Calculations on A15 V₃Ge in Pm3̄n, cubic ([001], [110] shear strain component = +1.2%) with PBEsol+DMFT yield an electronic heat capacity coefficient γ of 23.848 mJ/(mol K²). When unstrained V3Ge (Pm-3n) is measured, the Sommerfeld coefficient is 30 mJ/(mol K²).
With PBEsol+DMFT, we obtain for Mn1 Si4 in Im3̄m, cubic (using the MnGe₄ cell parameters) an electronic heat capacity coefficient γ of 52.05 mJ/(mol K²).
Calculations on Co2 Er1 Zr1 in Fm3̄m, cubic ((110)-plane biaxial strain: +3%) with PBEsol+DMFT yield an electronic heat capacity coefficient γ of 16.488 mJ/(mol K²).
With PBEsol+DMFT, we obtain for Au1 Pd3 in I4/mmm, tetragonal an electronic heat capacity coefficient γ of 16.912 mJ/(mol K²).
Calculations on Mg3 N6 Nb1 Ta2 in C2/m, monoclinic with PBEsol+DMFT yield an electronic heat capacity coefficient γ of 8.64 mJ/(mol K²).
Calculations on VIr4Si5 in P3m1 with PBEsol+DMFT yield an electronic heat capacity coefficient γ of 9.96 mJ/(mol K²).
Calculations on Ni4 Re1 in I4/m, tetragonal with PBEsol+DMFT yield an electronic heat capacity coefficient γ of 8.550 mJ/(mol K²).
With PBEsol+DMFT, we obtain for Mn3 Rh1 in Pm3̄m, cubic ((001)-plane biaxial strain: +0.75%) an electronic heat capacity coefficient γ of 47.36 mJ/(mol K²).
With PBEsol+DMFT, we obtain for ZrTi2C3 in I4/mmm an electronic heat capacity coefficient γ of 1.698 mJ/(mol K²).
Calculations on palladium(II) selenide (PdSe) in P6₃/mmc, hexagonal with PBEsol+DMFT yield an electronic heat capacity coefficient γ of 2.198 mJ/(mol K²).
Calculations on Ir6 Ti1 Zr1 in Fm3̄m, cubic (1/1 superlattice) with PBEsol+DMFT yield an electronic heat capacity coefficient γ of 13.616 mJ/(mol K²).
Calculations on Cs1 Te3 V1 in C222₁, orthorhombic (using the CsVSe₃ cell parameters) with PBEsol+DMFT yield an electronic heat capacity coefficient γ of 3.700 mJ/(mol K²).
With PBEsol+DMFT, we obtain for Al1 Mo1 in Fd3̄m, cubic an electronic heat capacity coefficient γ of 1.408 mJ/(mol K²).
Calculations on Cu1 Ni1 in Pmma, orthorhombic with PBEsol+DMFT yield an electronic heat capacity coefficient γ of 8.244 mJ/(mol K²).
Calculations on C1 N5 Ti6 in P3̄1m, trigonal with PBEsol+DMFT yield an electronic heat capacity coefficient γ of 8.86 mJ/(mol K²).
Calculations on dimolybdenum carbide (Mo₂C) in R3̄m, rhombohedral with PBEsol+DMFT yield an electronic heat capacity coefficient γ of 4.134 mJ/(mol K²). As measured, Mo2C (α-Mo2C, orthorhombic, carbon ordered, Pbcn) has a Sommerfeld coefficient of 6.81 mJ/(mol K²).
Calculations on Co2 Ga3 Hg1 Ni2 in Fmmm, orthorhombic with PBEsol+DMFT yield an electronic heat capacity coefficient γ of 26.840 mJ/(mol K²).
With PBEsol+DMFT, we obtain for S4 Se2 V3 in P3m1, trigonal an electronic heat capacity coefficient γ of 35.667 mJ/(mol K²).
With PBEsol+DMFT, we obtain for MgZrNi in P-62m an electronic heat capacity coefficient γ of 5.847 mJ/(mol K²).
With PBEsol+DMFT, we obtain for the (001) surface of V2MoGe6 in C222 (13.2 Å film) an electronic heat capacity coefficient γ of 40.239 mJ/(mol K²).
With PBEsol+DMFT, we obtain for Zr3NbTi2Ge4 in Amm2 (-1.6% biaxial strain in the (100) plane) an electronic heat capacity coefficient γ of 22.68 mJ/(mol K²).
With PBEsol+DMFT, we obtain for WCrSi3C5 in P3m1 an electronic heat capacity coefficient γ of 48.36 mJ/(mol K²).
Calculations on LuNi4Cd in F-43m with PBEsol+DMFT yield an electronic heat capacity coefficient γ of 15.306 mJ/(mol K²).
Calculations on rhodium monoboride (RhB) in P6̄m2, hexagonal with PBEsol+DMFT yield an electronic heat capacity coefficient γ of 2.024 mJ/(mol K²).
Calculations on Mo3 S7 Se1 V1 in P3m1, trigonal (using the TaMo₃S₇Se cell parameters) with PBEsol+DMFT yield an electronic heat capacity coefficient γ of 13.12 mJ/(mol K²).
With PBEsol+DMFT, we obtain for rhodium aluminide (RhAl) in R3̄m, rhombohedral an electronic heat capacity coefficient γ of 1.180 mJ/(mol K²).
Calculations on Nb1 Pt3 in Pm3̄m, cubic with PBEsol+DMFT yield an electronic heat capacity coefficient γ of 17.748 mJ/(mol K²).
With PBEsol+DMFT, we obtain for Fe2 La1 N1 P1 in Cmcm, orthorhombic an electronic heat capacity coefficient γ of 13.255 mJ/(mol K²).
Calculations on a (110)-oriented surface of N1 Nb3 Si1 in Cmcm, orthorhombic (9.4 Å slab) with PBEsol+DMFT yield an electronic heat capacity coefficient γ of 10.495 mJ/(mol K²).
Calculations on rutile VO2 in P42/mnm with PBEsol+DMFT yield an electronic heat capacity coefficient γ of 20.358 mJ/(mol K²).
With PBEsol+DMFT, we obtain for Al1 Hf1 Ti6 in P6̄m2, hexagonal an electronic heat capacity coefficient γ of 21.176 mJ/(mol K²).
Calculations on L21 TiCo₂Al with PBEsol+DMFT yield an electronic heat capacity coefficient γ of 18.528 mJ/(mol K²).